{"formula": "CaSrNa₂Cl₆", "sg": "R3", "xc": "r2SCAN+rVV10 shifted to the HSE06 gap", "onset of direct absorption at 1 per μm [eV]": 6.93, "calculated onset above band gap [eV]": 0.05, "onset of direct absorption at 10 per μm [eV]": 7.58, "direct absorption at 589 nm [per μm]": 0.00, "efficiency of an ideal solar cell 0.5 μm thick by direct absorption [%]": 0.0}
{"formula": "LiFr₂AsO₄", "sg": "Cmc2₁", "xc": "r2SCAN shifted to the HSE06 gap", "onset of direct absorption at 1 per μm [eV]": 5.90, "calculated onset above band gap [eV]": 0.70, "onset of direct absorption at 10 per μm [eV]": 6.63, "direct absorption at 589 nm [per μm]": 0.00, "efficiency of an ideal solar cell 0.5 μm thick by direct absorption [%]": 0.0}
{"formula": "FeSrCsF₆", "sg": "Imma", "xc": "r2SCAN+U shifted to the HSE06 gap", "onset of direct absorption at 1 per μm [eV]": 5.70, "calculated onset above band gap [eV]": 0.83, "onset of direct absorption at 10 per μm [eV]": 6.28, "direct absorption at 589 nm [per μm]": 0.00, "efficiency of an ideal solar cell 0.5 μm thick by direct absorption [%]": 0.0}
{"formula": "SrMnP₂O₈", "sg": "P3̄", "xc": "r2SCAN+U shifted to the HSE06 gap", "onset of direct absorption at 1 per μm [eV]": 3.56, "calculated onset above band gap [eV]": 0.07, "onset of direct absorption at 10 per μm [eV]": 3.59, "direct absorption at 589 nm [per μm]": 0.00, "efficiency of an ideal solar cell 0.5 μm thick by direct absorption [%]": 1.0}
{"formula": "CsCuNiF5", "sg": "Imma", "xc": "r2SCAN+U shifted to the HSE06 gap", "onset of direct absorption at 1 per μm [eV]": 4.29, "calculated onset above band gap [eV]": 0.24, "onset of direct absorption at 10 per μm [eV]": 4.81, "direct absorption at 589 nm [per μm]": 0.00, "efficiency of an ideal solar cell 0.5 μm thick by direct absorption [%]": 0.0}
{"formula": "orthorhombic lithium magnesium nitride", "xc": "r2SCAN shifted to the HSE06 gap", "onset of direct absorption at 1 per μm [eV]": 3.58, "calculated onset above band gap [eV]": 0.11, "onset of direct absorption at 10 per μm [eV]": 4.25, "direct absorption at 589 nm [per μm]": 0.00, "efficiency of an ideal solar cell 0.5 μm thick by direct absorption [%]": 1.0}
{"formula": "gadolinium oxyselenide", "sg": "P6₃/mmc", "xc": "r2SCAN shifted to the HSE06 gap", "onset of direct absorption at 1 per μm [eV]": 3.62, "calculated onset above band gap [eV]": 0.53, "onset of direct absorption at 10 per μm [eV]": 4.29, "direct absorption at 589 nm [per μm]": 0.00, "efficiency of an ideal solar cell 0.5 μm thick by direct absorption [%]": 0.9}
{"formula": "CaRbSbCl₆", "sg": "P312", "xc": "r2SCAN shifted to the HSE06 gap with spin–orbit coupling", "onset of direct absorption at 1 per μm [eV]": 4.06, "calculated onset above band gap [eV]": 0.00, "onset of direct absorption at 10 per μm [eV]": 4.17, "direct absorption at 589 nm [per μm]": 0.00, "efficiency of an ideal solar cell 0.5 μm thick by direct absorption [%]": 0.0}
{"formula": "Fe₂MgCl₈", "sg": "C2/m", "xc": "r2SCAN+U+rVV10 shifted to the HSE06 gap", "onset of direct absorption at 1 per μm [eV]": 3.51, "calculated onset above band gap [eV]": 0.06, "onset of direct absorption at 10 per μm [eV]": 3.62, "direct absorption at 589 nm [per μm]": 0.00, "efficiency of an ideal solar cell 0.5 μm thick by direct absorption [%]": 1.2}
{"formula": "C₁₄H₁₃NOS", "sg": "P2₁", "xc": "r2SCAN+rVV10 shifted to the HSE06 gap", "onset of direct absorption at 1 per μm [eV]": 3.99, "calculated onset above band gap [eV]": 0.01, "onset of direct absorption at 10 per μm [eV]": 4.01, "direct absorption at 589 nm [per μm]": 0.00, "efficiency of an ideal solar cell 0.5 μm thick by direct absorption [%]": 0.0}
{"formula": "Tl₂POF₅", "sg": "I4mm", "xc": "r2SCAN+rVV10 shifted to the HSE06 gap", "onset of direct absorption at 1 per μm [eV]": 4.63, "calculated onset above band gap [eV]": 0.01, "onset of direct absorption at 10 per μm [eV]": 5.76, "direct absorption at 589 nm [per μm]": 0.00, "efficiency of an ideal solar cell 0.5 μm thick by direct absorption [%]": 0.0}
{"formula": "Mo₆NaBr₁₃", "sg": "P1̄", "xc": "r2SCAN+U+rVV10 shifted to the HSE06 gap", "onset of direct absorption at 1 per μm [eV]": 3.17, "calculated onset above band gap [eV]": 0.08, "onset of direct absorption at 10 per μm [eV]": 3.32, "direct absorption at 589 nm [per μm]": 0.00, "efficiency of an ideal solar cell 0.5 μm thick by direct absorption [%]": 3.0}